DFT results

Ca4Mn3O10 (Pbca) was studied in r2SCAN+U, where its band-gap shift per unit pressure equals 21.9 meV/GPa, its theoretical volume deformation potential of the band gap aV equals -3.77 eV, its theoretical change in the smallest direct energy gap per unit volumetric strain equals -4.05 eV, its volume scaling exponent of the magnetic moment equals 0.50 and its K equals 172 GPa. Within r2SCAN+U, CuFe3(PO4)4 (Pm) is found to have a band-gap shift per unit pressure of 17.1 meV/GPa, a theoretical volume deformation potential of the band gap aV of -0.94 eV, a volume scaling exponent of the magnetic moment of 0.02 and a K of 55.1 GPa. C14H12MnNO3 (P-1) was studied in r2SCAN+rVV10, where its band-gap shift per unit pressure equals 5.9 meV/GPa, its theoretical volume deformation potential of the band gap aV equals -0.07 eV, its theoretical change in the smallest direct energy gap per unit volumetric strain equals 0.18 eV and its K equals 11.9 GPa. MnBC5O5Cl2 (Fdd2) was studied in r2SCAN+U+rVV10, where its band-gap shift per unit pressure equals -72.1 meV/GPa, its theoretical volume deformation potential of the band gap aV equals 0.78 eV, its theoretical change in the smallest direct energy gap per unit volumetric strain equals 0.78 eV and its K equals 10.9 GPa. Within r2SCAN+rVV10, NH4LiPO3F (P21/c) is found to have a band-gap shift per unit pressure of 129 meV/GPa, a theoretical volume deformation potential of the band gap aV of -5.90 eV, a theoretical change in the smallest direct energy gap per unit volumetric strain of -5.90 eV and a K of 45.7 GPa. Within r2SCAN+rVV10, SrGa2Te4 (Cccm) is found to have a band-gap shift per unit pressure of -85.4 meV/GPa, a theoretical volume deformation potential of the band gap aV of 2.38 eV, a theoretical change in the smallest direct energy gap per unit volumetric strain of 1.68 eV and a K of 27.8 GPa. RbAgCu2Cl4 (I222) was studied in r2SCAN+rVV10, where its band-gap shift per unit pressure equals -55.2 meV/GPa, its theoretical volume deformation potential of the band gap aV equals 0.96 eV, its theoretical change in the smallest direct energy gap per unit volumetric strain equals -0.61 eV and its K equals 17.4 GPa. Within DFT (r2SCAN), Na3RuH7 (P42/mnm) is found to have a band-gap shift per unit pressure of 27.0 meV/GPa, a theoretical volume deformation potential of the band gap aV of -0.83 eV, a theoretical change in the smallest direct energy gap per unit volumetric strain of -0.85 eV and a K of 30.8 GPa. BiIrF8 (P21/m) was studied in r2SCAN+rVV10, where its band-gap shift per unit pressure equals -40.2 meV/GPa, its theoretical volume deformation potential of the band gap aV equals 1.32 eV, its theoretical change in the smallest direct energy gap per unit volumetric strain equals 1.32 eV, its volume scaling exponent of the magnetic moment equals 0.06 and its K equals 32.9 GPa. Within DFT (r2SCAN), MgZn2O3 (Imm2) is found to have a band-gap shift per unit pressure of 16.9 meV/GPa, a theoretical volume deformation potential of the band gap aV of -2.38 eV, a theoretical change in the smallest direct energy gap per unit volumetric strain of -2.38 eV and a K of 141 GPa. KSeO2F (P21/m) was studied in DFT (r2SCAN), where its band-gap shift per unit pressure equals -96.6 meV/GPa, its theoretical volume deformation potential of the band gap aV equals 1.92 eV, its theoretical change in the smallest direct energy gap per unit volumetric strain equals 1.96 eV and its K equals 19.9 GPa. Rb3Sb2Br9 (P-3m1) was studied in r2SCAN+rVV10, where its band-gap shift per unit pressure equals -115 meV/GPa, its theoretical volume deformation potential of the band gap aV equals 1.88 eV, its theoretical change in the smallest direct energy gap per unit volumetric strain equals 1.88 eV and its K equals 16.4 GPa.